Calculated properties

Cu₄Au (#87); DFT-r2SCAN; E_f -0.02 eV per atom
I-42d CuPN2(100) on F-43m CuI(111)A, fit 3; r2SCAN+rVV10; ideal work of separation 0.800 J m-2; shortest film–substrate distance 1.90 Å; potential step due to the interface dipole 0.740 eV
zinc blende cadmium(II) oxide, holes in the valence band; r2SCAN + SOC (remark: The undoped crystal's own electrons and holes change the coefficient by 10 μV/K or more up to 10¹⁹ per cm³ at 300 K, up to 10²⁰ at 600 K and up to 10²⁰ at 900 K, and the second set's often at heavier doping and lower temperature too. Those values, of which some even have their sign reversed, hang on the gap, and on giving electrons and holes the same relaxation time. r2SCAN usually makes a gap too narrow. HSE06 gives these bands a gap of 0.97 eV); S (600 K, doping 1e+18 cm⁻³) -74 μV/K; S (600 K, doping 1e+19 cm⁻³) -28 μV/K; S (600 K, doping 1e+20 cm⁻³) 264 μV/K; S (600 K, doping 1e+21 cm⁻³) 180 μV/K
YCuS2 (Pnma), interstitial H; DFT-HSE06; (+/−) transition level above the valence band 1.61 eV; (+/−) transition level below the conduction band 1.06 eV
(0 0 1) GaAuBa₄ surface (#123), terminated by Ba over Ga; r2SCAN+rVV10; E_vac − EF 2.44 eV
Ir₃Mo (#194), gold incorporated on the iridium sublattice, 1 out of 18; r2SCAN+rVV10; substitution energy 1.83 eV
Rh₅Mo₄W (#123); DFT-r2SCAN; incompressibility 295 GPa
Ga₂PtNi₃Y₂ (#156); DFT-r2SCAN; incompressibility 103 GPa